Simulation summary

Calculations on In$_{2}$TiHf (No. 123) with r2SCAN yield a DOS at E$_{F}$ of 0.51 per eV per atom. Calculations on 8H-SiC (No. 186) with HSE06 yield a wavenumber of the lowest-lying optical phonon at the Brillouin zone centre (negative if imaginary) of 114.5 1/cm. With r2SCAN, we obtain for Ga$_{4}$Cu$_{2}$NiCa (No. 166) a per-atom electron population of the occupied Ni(3d) states of 8.9, a Ni 3d-band center vs. E$_{F}$ (occupied states) of -2.10 eV, a per-atom electron population of the occupied Cu(3d) states of 9.7, a Cu 3d-band center vs. E$_{F}$ (occupied states) of -3.74 eV, a per-atom electron population of the occupied Ga(4s) states of 1.3 and a Ga 4s-band center vs. E$_{F}$ (occupied states) of -6.60 eV. Calculations on Zn$_{2}$NaRbP$_{2}$ (No. 99) with DD-RSH-CAM yield a calculated minimum direct band gap of 1.489 eV. Calculations on RhCa$_{4}$N (No. 15) with r2SCAN yield a plasma energy ħω_p of 2.46 eV, a Fermi velocity v$_{F}$ (rms) of 3.66 ×10⁵ m/s, a bulk resistivity × electron mean free path of 31.5 ×10⁻¹⁶ Ω m², a smallest principal plasma frequency of 1.89 eV, a maximum plasma frequency of 3.02 eV and a product of resistivity and electron mean free path along the most favourable axis of 21.9 ×10⁻¹⁶ Ω m². Calculations on Cmm2 V2MoO8(010) on F-43m InP(111)B with r2SCAN+rVV10 yield an interfacial work of separation of 0.755 J m⁻², a closest atomic contact across the interface of 2.11 Å and a dipole-induced potential shift at the interface of 2.25 eV. With r2SCAN+rVV10, we obtain for non-crystalline Si-Y-Al-O-N (cation ratio Si:Y:Al = 58:37:5, N/(N+O) = 0.44) (remark: a learned potential made the glass; this method failed its lab check; its conductivities tend to be low) a thermal conductivity (Allen-Feldman, 600 K) of 1.03 W m⁻¹ K⁻¹. Calculations on InBiF$_{6}$ (No. 148) with r2SCAN+rVV10 yield a density of 5.81 g cm⁻³, an E$_{compound}$ − E$_{competing}$ phases of 76 meV/atom and an atomization energy per atom of 3.99 eV atom⁻¹. Calculations on Al$_{4}$CdSb$_{4}$S (No. 160) with strained cells' levels (r2SCAN, without spin-orbit coupling) yield a deformation potential E$_{def}$ of the valence band of 3.4 eV. With r2SCAN+U, we obtain for InTi2F8 (Immm) a per-atom electron population of the occupied F(2p) states of 5.5 and a F 2p-band center vs. E$_{F}$ (occupied states) of -6.25 eV. Calculations on ZrAu2Zn2 (Cmcm) with r2SCAN yield a single-crystal elastic constant C44 of 40.6 GPa, a single-crystal elastic constant C55 of 17.0 GPa and a single-crystal elastic constant C66 of 63.0 GPa. Calculations on Sn$_{4}$Cu$_{9}$La (No. 140) with r2SCAN yield a DOS(E$_{F}$) (with SOC) of 0.23 per eV per atom. With r2SCAN+U, we obtain for Co$_{3}$NiF$_{8}$ (No. 1) a mean vibrational wavenumber of the Ni sublattice of 228 1/cm, a mean vibrational wavenumber of the Co sublattice of 211 1/cm and a mean vibrational wavenumber of the F sublattice of 281 1/cm. With r2SCAN, we obtain for Sn$_{2}$InCdO$_{6}$ (No. 146) a density of 7.06 g cm⁻³, an E$_{compound}$ − E$_{competing}$ phases of 113 meV/atom, an atomization energy per atom of 4.31 eV atom⁻¹ and a density of states at the Fermi level of 0.09 per eV per atom. Calculations on InRh$_{6}$U (No. 123) with r2SCAN yield a per-atom electron population of the occupied U(6d) states of 3.2, a U 6d-band center vs. E$_{F}$ (occupied states) of -3.58 eV, a per-atom electron population of the occupied U(5f) states of 2.8, a U 5f-band center vs. E$_{F}$ (occupied states) of -1.99 eV, a per-atom electron population of the occupied Rh(4d) states of 8.2 and a Rh 4d-band center vs. E$_{F}$ (occupied states) of -2.75 eV. With r2SCAN with HSE06 band edges, we obtain for the point defect $\mathrm{Sn_{i}}$ in Sn$_{2}$MgO$_{3}$ (No. 62) (in the growth regime where the defect forms most readily) (remark: further charges may be stable) a defect formation energy with E$_{F}$ halfway between the VBM and CBM of 4.34 eV. Calculations on lanthanum in nickel at 500 K with r2SCAN yield a Gibbs free energy of grain boundary segregation of -2.32 eV, an E$_{seg}$,min of -2.54 eV and a ΔV per solute atom of 16.3 Å^3. Calculations on Sc3Ni3Zn (Cmcm) with r2SCAN yield an ε$_{2}$^inter(3 eV) of 13 and an ε$_{2}$^inter(5 eV) of 6.3. Calculations on mobile holes (h⁺) in GaCuSe$_{2}$ (No. 156) with r2SCAN with spin–orbit coupling (remark: The undoped crystal's own electrons and holes change the coefficient by 10 μV/K or more up to 10²⁰ per cm³ at 300 K, up to 10²¹ at 600 K and up to 10²¹ at 900 K, and the second set's often at heavier doping and lower temperature too. Those values, of which some even have their sign reversed, hang on the overlap, and on giving electrons and holes the same relaxation time. r2SCAN can close a real gap. HSE06 gives these bands no gap) yield a thermoelectric power (TEP) at 900 K with doping of 1e+18 per cubic centimetre of -29 μV K⁻¹, a thermoelectric power (TEP) at 900 K with doping of 1e+19 per cubic centimetre of -28 μV K⁻¹, a thermoelectric power (TEP) at 900 K with doping of 1e+20 per cubic centimetre of -17 μV K⁻¹ and a thermoelectric power (TEP) at 900 K with doping of 1e+21 per cubic centimetre of 61 μV K⁻¹. Calculations on Ga$_{2}$NiLa (No. 63) with r2SCAN yield a calculated VBM–CBM gap of 0.00 eV. Calculations on Be$_{2}$Li$_{2}$S$_{3}$ (No. 15) with HSE06 yield a calculated lowest direct bandgap of 4.90 eV and a calculated E$_{g}$ (with SOC) of 4.70 eV. With r2SCAN+rVV10, we obtain for cubic Au (111) grown on tetragonal XeIF$_{7}$ (112) a closest atomic contact across the interface of 2.57 Å and a dipole-induced potential shift at the interface of -0.227 eV. Calculations on orthorhombic Ga (111) grown on tetragonal NbAs (101) with r2SCAN+rVV10 yield an interfacial work of separation of 2.25 J m⁻², a closest atomic contact across the interface of 2.52 Å and a work function difference (Ga minus NbAs) of -0.120 eV. With PBEsol, we obtain for InLaO$_{3}$ (No. 74) a wavenumber of the lowest-lying optical phonon at the Brillouin zone centre (negative if imaginary) of -67.69 1/cm. With HSE06 with spin–orbit coupling, we obtain for electron transport in BaLiAs (No. 187) a max. power factor/τ (T = 300 K) of 25 ×10¹⁰ W/(m K² s), a max. power factor/τ (T = 600 K) of 55 ×10¹⁰ W/(m K² s) and a max. power factor/τ (T = 900 K) of 81 ×10¹⁰ W/(m K² s). Calculations on non-crystalline TaLaO$_{x}$ (Ta:La = 83:17) with r2SCAN+rVV10 (remark: a learned potential made the glass) yield a density of 7.294 g cm⁻³, an elastic modulus of 74.639 GPa, a mean coordination of the cations of 5.878, an average bond distance of 2.073 Å and a formation energy relative to the pure elements of -3.148 eV atom⁻¹. With r2SCAN, we obtain for GaHf$_{4}$C$_{3}$ (No. 166) a bulk modulus of 180 GPa. With r2SCAN with HSE06 band edges, we obtain for Ga vacancy in GaAl3As4 (P-43m) (in the growth that favours it most) a defect formation energy with E$_{F}$ halfway between the VBM and CBM of 3.03 eV. With HSE06, we obtain for TiPN$_{3}$ (No. 2) a calculated lowest direct bandgap of 2.17 eV and a calculated E$_{g}$ (with SOC) of 1.64 eV. Calculations on the point defect $\mathrm{V_{P}}$ in AlSr$_{3}$P$_{3}$ (No. 64) (16g site at (0.16, 0.2, 0.62)) with DD-RSH-CAM (remark: further charges may be stable) yield a (3+/2+) defect level above the top of the valence band of 0.36 eV, a (3+/2+) defect level below the bottom of the conduction band of 1.65 eV, a (2+/+) defect level above the top of the valence band of 0.85 eV and a (2+/+) defect level below the bottom of the conduction band of 1.15 eV. With r2SCAN, we obtain for Cu2AuSi (Pmm2) a Re ε$_{r}$ at 633 nm wavelength of -16 and an imaginary part of the dielectric function at 633 nm of 15. With r2SCAN, we obtain for BiLuO$_{3}$ (No. 62) a mean on-site force constant Φ$_{ii}$ of Lu of 213 N/m, a mean on-site force constant Φ$_{ii}$ of Bi of 210 N/m and a mean on-site force constant Φ$_{ii}$ of O of 138 N/m.